DFT results

SmTl3 (Pm-3m), (110) surface, ending in half a plane of Tl over SmTl by r2SCAN meta-GGA => γ_surf 0.72 J m⁻²
CaPbZr2O6 (P1), (100) surface by r2SCAN meta-GGA (remark: may be polar) => γ_surf 1.21 J m⁻²
MgGa2GeN4 (Pmn2_1, no. 31), (100) slab by r2SCAN meta-GGA => γ_surf 1.94 J m⁻²
orthorhombic CaTiO3 (Pnma, no. 62), (121) slab by r2SCAN meta-GGA => γ_surf 1.17 J m⁻²